DFT results

## rutile-type cobaltous fluoride
DFT (HSE06) results
bandgap of the HSE06 calculation used as input to G0W0: 5.02 eV

## rhombohedral InCrO3 (space group #161), start: HSE06
DFT (HSE06) results
bandgap of the HSE06 calculation used as input to G0W0: 3.43 eV

## trigonal manganous fluoride (MnF2) (space group #164), start: HSE06
DFT (HSE06) results
bandgap of the HSE06 calculation used as input to G0W0: 4.21 eV